Calculated properties

* Ca5NbN5 (space group Cm): DFT-r2SCAN electron Frohlich coupling 1.42, electron polaron binding 83 meV, electron polaron mass 0.86 m_e, mean longitudinal polar phonon 57 meV
* Pr2BiN (space group P4/nmm, #129): r²SCAN + SOC (remark: The undoped crystal's own electrons and holes change the coefficient by 10 μV/K or more up to 10²⁰ per cm³ at 300 K, up to 10²¹ at 600 K and up to 10²¹ at 900 K, and the second set's often at heavier doping and lower temperature too. Those values, of which some even have their sign reversed, hang on the overlap, and on giving electrons and holes the same relaxation time. r2SCAN can close a real gap. In the DFT code and without spin-orbit coupling, HSE06 gives these bands no gap) undoped conductivity over relaxation time (300 K) 26 ×10¹⁸ per Ω m s, undoped conductivity over relaxation time (600 K) 29 ×10¹⁸ per Ω m s, undoped conductivity over relaxation time (900 K) 34 ×10¹⁸ per Ω m s
* CaNi2Si (space group R-3m): DFT-r2SCAN mean Bader charge (Ca) 1.39 e, mean Bader charge (Ni) -0.64 e, mean Bader charge (Si) -0.12 e
* Mg2PtIn (space group P4/mmm): DFT-r2SCAN energy of formation -0.55 eV per atom
* CuInSn2 (space group R3m): DFT-r2SCAN wavelength (dip in reflectance) 520 nm, reflectance (dip in reflectance) 72 %
* Co2Cu4AgPt (space group Pmm2, #25): PBEsol+DMFT largest lasting moment of a d shell in the paramagnet 1.561 μB, largest instantaneous moment of a d shell 1.816 μB
* Tb2FeGa8 (space group P4/mmm, #123), (101) slab, Ga termination above Ga and Tb: DFT-r2SCAN work function 4.09 eV
* hafnium zirconate (space group I-4m2, #119): HSE06+BSE binding energy of the lowest direct exciton 0.672 eV, energy of the lowest bright exciton 5.260 eV, refractive index at 589 nm with excitons 2.044
* Sc15C19 (space group P4/mnc, #128): DFT-r2SCAN states at the Fermi level per eV per atom of its element (Sc 3d) 0.45, states at the Fermi level per eV per atom of its element (C 2p) 0.12
* VNi2Ga (space group Fm-3m): HSE12s (remark: without LO-TO splitting) top optical phonon 245 cm⁻¹
* CaZn2As2 (space group P-3m1), O on As's site, in the growth that favours it most: r²SCAN with HSE06 band edges formation energy with Fermi level at valence band top (charge +1) 1.56 eV, formation energy with Fermi level at valence band top (charge 0) 2.25 eV, formation energy with Fermi level at valence band top (charge -1) 2.69 eV
* InSbTe3 (space group P2_1/m, #11), absolute temperature 300 K: r²SCAN+rVV10 lattice thermal conductivity within one 100 nm grain (a) 1.0 W/(m K), lattice thermal conductivity within one 100 nm grain (b) 1.3 W/(m K), lattice thermal conductivity within one 100 nm grain (c) 0.28 W/(m K)
* double-layer CaTeO3: r²SCAN+rVV10 work of separation 0.346 J/m², shear stiffness 47.5 GPa/nm, gap between the layers' outermost nuclei 2.093 Å
* NiI2F2 (space group Cmmm, #65): r²SCAN+U+rVV10 absorption of a small sphere in water (400 to 700 nm) 22 μm²/μm³, absorption of a small sphere in water (700 to 1350 nm) 10 μm²/μm³
* thallous fluoride, (010) film, t ≈ 9 Å, outermost Tl atoms replaced with In: HSE06+BSE binding energy of the lowest direct exciton 0.928 eV, energy of the lowest bright exciton 2.114 eV
* Ni2AuSn (space group Pmmn, #59): DFT-r2SCAN mean interband ε2 from 800 to 2500 nm 12
* B2S3 (space group I213): GW (G0W0@HSE06) computed band gap 3.09 eV [measured: B2S3 (phase not stated): band gap 3.7 eV]
* garnet-type Ca3Zn3Te2O12, calcium antisite on the zinc site, Δμ at the growth limit of lowest defect ΔHf: r²SCAN with HSE06 band edges formation energy with Fermi level at valence band top (charge 0) 1.44 eV
* Cu2SiS3 (space group Cmc2_1, #36): r²SCAN shifted to the HSE06 gap refractive index at 589 nm (along a) 2.86, refractive index at 589 nm (along b) 2.79, refractive index at 589 nm (along c) 2.96
* ZnGaAlO4 (space group Imma), Zn vacancy: DFT-HSE06 (remark: further charges may be stable) transition level above valence band (-1/-2) 1.60 eV, transition level below conduction band (-1/-2) 3.50 eV
* Cu3FeSe4 (space group P-43m, #215): DFT-r2SCAN net moment 0.38 μB per atom
* Ag3SF (space group R3, #146): DFT-r2SCAN computed band gap 0.73 eV
* LaZn3As3 (space group Pnma, #62), zinc antisite on the arsenic site, Wyckoff position 4c at (0.14, 0.25, 0.57), growth conditions giving the defect its lowest formation energy: r²SCAN with HSE06 band edges formation energy with Fermi level at valence band top (charge +3) 1.66 eV, formation energy with Fermi level at valence band top (charge +2) 1.41 eV, formation energy with Fermi level at valence band top (charge +1) 1.28 eV, formation energy with Fermi level at valence band top (charge 0) 1.63 eV, formation energy with Fermi level at valence band top (charge -1) 2.14 eV, formation energy with Fermi level at valence band top (charge -3) 3.83 eV
* Cs3Li2InSn3 (space group Pnma, #62): DFT-r2SCAN net moment 0.00 μB per atom
* K3CeV2O8 (space group P-3m1, #164): r²SCAN+U net moment 0.07 μB per atom
* RbAuICl (space group R3m, #160): optPBE-vdW (remark: doubtful: it relaxed to a cell whose proportions differ from the given one's by over 8%) lowest optical phonon at the zone centre (negative if imaginary) 47.09 cm⁻¹
* CaVNiAs2 (space group I-4m2, #119), in the unit cell of SrVNiAs2: DFT-r2SCAN (remark: without LO-TO splitting) top optical phonon 304 cm⁻¹
* Ta4Ir (space group I4/m, #87): DFT-r2SCAN reflectance (450 nm) 58 %, reflectance (550 nm) 61 %, reflectance (633 nm) 62 %, reflectance (650 nm) 62 %
* alpha-caesium perrhenate: DFT-r2SCAN mean Bader basin volume (Cs) 36.2 Å³, mean Bader basin volume (Re) 12.6 Å³, mean Bader basin volume (O) 19.7 Å³
* C12H20N10O6Zn (space group P-1, #2): r²SCAN+rVV10 mean Bader basin volume (Zn) 8.9 Å³, mean Bader basin volume (C) 9.8 Å³, mean Bader basin volume (O) 17.7 Å³, mean Bader basin volume (N) 13.7 Å³, mean Bader basin volume (H) 3.4 Å³
* ZnSnAsP (space group Cc, #9): DFT-r2SCAN (remark: signs depend on the cell's orientation) piezoelectric strain coefficient (d11) -0.4 pC/N, piezoelectric strain coefficient (d12) -0.1 pC/N, piezoelectric strain coefficient (d13) -0.1 pC/N, piezoelectric strain coefficient (d15) 1.2 pC/N, piezoelectric strain coefficient (d24) -1.2 pC/N, piezoelectric strain coefficient (d26) 0.8 pC/N
* B1 indium monoarsenide, under biaxial strain of +2% in the (001) plane: DFT-PBEsol lowest optical phonon at the zone centre (negative if imaginary) 92.80 cm⁻¹